Computed values

tetragonal CsCO (space group No. 139) was studied in DFT-r2SCAN, where its density equals 4.14 g/cm³, its energy above competing phases equals 338 meV/atom and its cohesive energy equals 4.65 eV/atom.
rhombohedral RbTaO3 (space group No. 160) was studied in DFT-PBE, where its formation energy equals -2.58 eV/atom.
tetragonal MoPd4Pt4 (space group No. 139) was studied in anisotropic Eliashberg theory in PBEsol, where its superconducting temperature by anisotropic Eliashberg theory equals 0.0 K.
monoclinic NaVW2O8 (space group No. 3) was studied in DFT-PBEsol, where its largest atomic moment equals 1.30 μB, its magnetisation equals 0.17 T, its size of the spin polarisation at Fermi level equals 100 % and its lead of parallel spins over the best other order equals 12 meV per magnetic atom.